First-principles data

Sn3NiSr [Pmn2_1, No. 31] | r2SCAN | energy above the ground-state hull: 46 meV per atom | crystal binding energy relative to isolated atoms: 3.65 eV atom⁻¹ | total density of states (TDOS) at E_F: 0.35 per eV per atom | unrenormalised electronic heat capacity coefficient: 4.15 mJ/(mol K²) | density: 6.74 g/cm3 | ΔE_f with SOC: -0.400 eV atom⁻¹
Ba21Si2O5 [Fd-3m, No. 227] | r2SCAN | energy above the ground-state hull: 40 meV per atom | crystal binding energy relative to isolated atoms: 3.43 eV atom⁻¹ | total density of states (TDOS) at E_F: 0.43 per eV per atom | unrenormalised electronic heat capacity coefficient: 28.0 mJ/(mol K²) | density: 4.22 g/cm3
NiSc2As [Amm2, No. 38] | PBEsol+DMFT | linear specific heat coefficient γ: 5.336 mJ/(mol K²)
Cu3Au-type Zn3Ti | PET-OMAD-S (machine-learned potential) | average linear thermal expansion coefficient at 300 K: 18.39 ×10⁻⁶ K⁻¹ | Gruneisen gamma at 300 K: 1.858 | Cp (300 K): 97.60 J/(mol K) | S_298.15: 136.00 J/(mol K)
Ca2CuAg [P21/m] | r2SCAN | energy above the ground-state hull: 19 meV per atom | crystal binding energy relative to isolated atoms: 2.92 eV atom⁻¹ | total density of states (TDOS) at E_F: 0.57 per eV per atom | unrenormalised electronic heat capacity coefficient: 5.36 mJ/(mol K²) | density: 4.13 g/cm3
Al2CuSe4 [I-42m, No. 121] | r2SCAN | energy above the ground-state hull: 40 meV per atom | crystal binding energy relative to isolated atoms: 3.78 eV atom⁻¹ | total density of states (TDOS) at E_F: 0.59 per eV per atom | unrenormalised electronic heat capacity coefficient: 9.80 mJ/(mol K²) | density: 4.40 g/cm3
Ni2CoTi [P4/mmm, No. 123], biaxially strained by +1% in the (001) plane | PBEsol+DMFT | linear specific heat coefficient γ: 19.828 mJ/(mol K²)
IrCoMnW [Pmmm, No. 47] | r2SCAN | energy above the ground-state hull: 151 meV per atom | crystal binding energy relative to isolated atoms: 5.86 eV atom⁻¹ | total density of states (TDOS) at E_F: 0.45 per eV per atom | unrenormalised electronic heat capacity coefficient: 4.28 mJ/(mol K²) | density: 15.48 g/cm3 | ΔE_f with SOC: -0.097 eV atom⁻¹
beta-MoSi2 [P6222] | r2SCAN | S_298.15: 59.61 J/(mol K) [measured: MoSi2 (I4/mmm): standard entropy 15.539 cal/(mol K) (298 K)]
Ni2Hf2Mg [P4/mbm, No. 127] | r2SCAN | energy above the ground-state hull: 27 meV per atom | crystal binding energy relative to isolated atoms: 5.12 eV atom⁻¹ | total density of states (TDOS) at E_F: 0.64 per eV per atom | unrenormalised electronic heat capacity coefficient: 7.55 mJ/(mol K²) | density: 9.94 g/cm3 | ΔE_f with SOC: -0.378 eV atom⁻¹
amorphous Sb33S67 | r2SCAN+rVV10 (remark: a learned potential made the glass) | vibrational entropy at 300 K: 4.33 k_B per atom | zero point energy E_ZP: 34.0 meV per atom
Mn2C [Pnnm, No. 58] | r2SCAN | energy above the ground-state hull: 0.0 meV per atom | crystal binding energy relative to isolated atoms: 4.77 eV atom⁻¹ | total density of states (TDOS) at E_F: 0.45 per eV per atom | unrenormalised electronic heat capacity coefficient: 3.18 mJ/(mol K²) | density: 6.39 g/cm3